First-principles data

| Crystal | Space group | Theory | Conventional cell volume [Å³] | Number of formula units Z | Volume per atom [Å³] |
|---|---|---|---|---|---|
| Cr<sub>2</sub>Nb<sub>2</sub>CN | P4mm, #99 | PET-OMAD-S (machine-learned potential) | 66.84 | 1 | 11.14 |